First-principles data

Crystal, Symmetry, Method, Remark, Result
monoclinic NbErO4, -, r2SCAN, -, unit cell volume 287.8 Å³; number of atoms in the cell 24; volume per atom 11.99 Å³
RuLiBr6, "R-3, #148", SevenNet-l3i5 (machine-learned potential), not the ground state, "unit cell volume (hexagonal axes, Z = 3) 683.3 Å³"
HfS2, "R-3m, #166", PET-OMat-S+D3(BJ) (machine-learned potential), -, unit cell volume (hexagonal axes) 391.8 Å³; number of atoms in the cell 18
AgHg2GaSeS3, Cm, PBEsol, -, unit cell volume (Z = 2) 382.2 Å³
Co4RuZr, "F-43m, #216", r2SCAN, -, unit cell volume (24 atoms) 310.2 Å³; volume per atom 12.93 Å³
Ti3RePt2, P4/mmm, LDA, -, unit cell volume (6 atoms) 88.94 Å³
Bi4PdCaNa2, "P4/nmm, #129", r²SCAN+rVV10, -, unit cell volume 427.2 Å³; number of atoms in the cell 16; volume per atom 26.70 Å³
EuPt2Si2, I4/mmm, r2SCAN, -, unit cell volume 178.0 Å³; number of atoms in the cell 10
ZrPbSi2O8, Pmmm, PET-MAD-S 1.6 (machine-learned potential), -, unit cell volume (12 atoms) 129.7 Å³
LiSnTe2, C2/c, r²SCAN+rVV10, -, unit cell volume 872.6 Å³; number of formula units Z 8
RuNa2O3, "C2/m, #12", LDA, doubtful, unit cell volume (24 atoms) 257.5 Å³; volume per atom 10.73 Å³
GaNaSeTe, "P4/mmm, #123", PBE, -, unit cell volume 99.27 Å³; number of atoms in the cell 4